C15 LaNi2
functional: r²SCAN
cell volume V (24 atoms): 390.7 Å³
volume per atom: 16.28 Å³

TiZr2C2 [Immm, no. 71]
functional: r²SCAN
cell volume V: 144.4 Å³
number of formula units Z: 2